{"formula": "Cr₂TeSeI", "sg": "Pnma, #62", "xc": "r2SCAN", "remark": "the magnetic order is undecided", "net magnetic moment per formula unit [μB]": 7.0}
{"formula": "lithium thioantimonate", "sg": "I4̄2m, #121", "xc": "HSE06", "net magnetic moment per formula unit [μB]": 0.00}
{"formula": "In₃AlO₆", "sg": "R3̄, #148", "xc": "HSE06", "net magnetic moment per formula unit [μB]": 0.00}
{"formula": "Mn2Fe3Al4", "sg": "P-3m1", "xc": "r2SCAN", "net magnetic moment per formula unit [μB]": 13.47}
{"formula": "RbPuS₄", "sg": "P4/nbm, #125", "xc": "r2SCAN", "net magnetic moment per formula unit [μB]": 5.00}
{"formula": "TmZn₂", "sg": "Imma, #74", "xc": "LDA", "remark": "other calculations of this phase find no net moment", "net magnetic moment per formula unit [μB]": 1.28}
{"formula": "Sr₂(SeO₄)₂·H₂O", "sg": "P3₁21, #152", "xc": "r2SCAN", "net magnetic moment per formula unit [μB]": 0.00}
{"formula": "Lu₂BiZrO₄", "sg": "P4/mmm, #123", "xc": "r2SCANh", "net magnetic moment per formula unit [μB]": 0.00}
{"formula": "MnCoNi₂", "sg": "C2/m, #12", "xc": "LAK", "remark": "another spin order may be lower", "net magnetic moment per formula unit [μB]": 6.46}
{"formula": "ZnTaMo3O8", "sg": "P21", "xc": "r2SCAN+U", "remark": "the magnetic order is undecided", "net magnetic moment per formula unit [μB]": 0.00}
{"formula": "Cs₃Co₂Cl₈", "sg": "R3̄m, #166", "xc": "r2SCAN+U+rVV10", "net magnetic moment per formula unit [μB]": 0.00}
{"formula": "Na2Cu2WO6", "sg": "C2/m", "xc": "PBEsol", "net magnetic moment per formula unit [μB]": 0.00}